Calculated properties

Compound & Space group & Theory & Remark & Result \\
\hline
CuCrO4 & P21/m & r2SCAN+U+rVV10 & - & total spin moment 0.00 μB/formula unit \\
NiFe & P4/nmm, #129 & PBEsol & - & net moment m per formula unit 2.93 μB \\
Na$_2$Be$_2$AsP & P4mm, #99 & r²SCAN & - & net moment 0.00 μB/formula unit \\
Sr2InGe2 & P4/mbm & PBEsol & - & total magnetic moment 0.00 μB/formula unit \\
In$_3$Te$_4$ & R$\bar{3}$m, #166 & optB86b-vdW & - & total moment μ$_{tot}$ 0.00 μB per formula unit \\
CsPbBiF$_6$ & Cmcm, #63 & r²SCAN & - & total magnetic moment 0.00 μB/formula unit \\
K$_2$MnHgCl$_6$ & P$\bar{1}$, #2 & HSE06 & not the ground state & magnetic moment per formula unit 5.0 μB \\
γ′-Ni$_3$Al & Pm$\bar{3}$m, #221 & LDA & doubtful: the smearing may have much effect on the result & net moment 0.01 μB/formula unit \\
PaTcGe & Pnma, #62 & r²SCAN & - & total magnetic moment per formula unit 0.00 μB \\
K$_2$LiMnF$_6$ & Fm$\bar{3}$m, #225 & PBEsol & another spin order may be lower & magnetic moment per formula unit 4.0 μB \\
NaCuTe & P4/nmm & r²SCAN & - & net magnetic moment 0.00 μB per formula unit \\
BaPrNi$_2$O$_6$ & R$\bar{3}$, #148 & r²SCAN & 4f moments left out; the magnetic order is undecided & total magnetic moment 1.0 μB per formula unit \\
Li$_4$MgCo$_3$O$_8$ & R$\bar{3}$m, #166 & r2SCAN+U & - & net magnetic moment 0.00 μB/formula unit \\
Cr$_2$SiO$_4$ & I$\bar{4}$2m, #121 & r2SCAN+U & - & total magnetic moment 0.00 μB/formula unit \\
Sb$_2$As$_2$Se$_3$ & R$\bar{3}$m, #166 & optB86b-vdW & - & total spin moment per formula unit 0.00 μB \\
Ba(SH)I & P6$_3$mc, #186 & r2SCAN+rVV10 & - & net magnetic moment 0.00 μB/formula unit \\